r2SCAN gives Ra3Bi2O6 in Cmcm, #63 a unit cell volume of 896.3 Å³, a number of atoms in the cell of 44 and a volume per atom of 20.37 Å³.

HSE06 predicts that Rb2KTa2NbO9 in P3m1, #156 has a conventional cell volume of 197.6 Å³ and a number of atoms in the cell of 15.

r²SCAN+rVV10 gives NaLaBe4N4 in I4/mcm, #140 a unit cell volume of 449.2 Å³, a number of formula units Z of 4 and a volume per atom of 11.23 Å³.

r²SCAN+rVV10 predicts that Gd5CuBi3 in P63/mcm has a unit-cell volume (18 atoms) of 489.1 Å³ and a volume per atom of 27.17 Å³.

r2SCAN predicts that Ac2HfTe5 in Pnma, #62 has a volume of the unit cell (32 atoms) of 1051 Å³.

optB88-vdW predicts that CaIn2As2 in P63/mmc, #194 has a cell volume V of 277.4 Å³ and a number of formula units Z of 2.

r2SCAN gives AgAl3 in Pmmn a volume of the conventional unit cell (Z = 2) of 129.4 Å³.

PBEsol predicts that BaSr3Au4Si4 in C2/m, #12 has a cell volume of 589.6 Å³ and a number of formula units Z of 2.